First-principles data

NiIr8 (I4/mmm) | PBEsol + SOC | superconducting energy gap: 0.10 meV | superconducting London penetration depth: 45 nm | coherence length in the superconducting state: 510 nm | electronic specific heat coefficient γ including electron-phonon enhancement: 34 mJ/(K² mol of formula units) | density of states at the Fermi level for both spins: 1.10 per eV per atom | ħΩ_p: 5.3 eV